DFT results

| Formula | Symmetry | System | Theory | Result | measured |
|---|---|---|---|---|---|
| loellingite FeAs₂ | - | 10 GPa | DFT-PBEsol | min. optical phonon freq. at Γ (imag. as negative) 134.0 1/cm; mean phonon thermal conductivity κ_ph at a temperature of 300 K 52.79 W/(m·K); orientation-averaged phonon thermal conductivity at room temperature for isotopically pure material 53.15 W/(m·K) | - |
| monoclinic AlBN₂ | #8 | (010) slab, thickness t = 4.1 Å | HSE06@PBE | computed band gap E_g 2.59 eV | - |
| orthorhombic K₂Mg₃SiAs₄ | #21 | - | r2SCAN+rVV10 | atomic volume 25.5 Å³/atom | - |
| wurtzite CdS | - | - | PET-OMAD-S (machine-learned potential) | formation energy from the elements -0.63 eV atom⁻¹ | formation enthalpy = -162 kJ/mol, or -0.84 eV/atom (α (hexagonal), 298 K) |